DFT results

* SrZrO2Te (space group P4/mmm): MACE-MPA-0 (machine-learned potential) unit cell volume 107.5 Å³, number of atoms in the cell 5
* monoclinic La2Ag3Sn2 (space group No. 12): r²SCAN conventional cell volume (Z = 2) 355.2 Å³, volume per atom 25.37 Å³